Calculated properties

## RbAuThS₃ (space group Cmcm, no. 63)
r2SCAN+rVV10 results
energy above the ground-state hull: 18 meV atom⁻¹
crystal binding energy relative to isolated atoms: 4.95 eV/atom
density ρ: 6.37 g cm⁻³
E_form (SOC): -1.572 eV/atom

## MgInMoF₆ (space group P3̄1c, no. 163)
HSE06 results
calculated Eg: 4.00 eV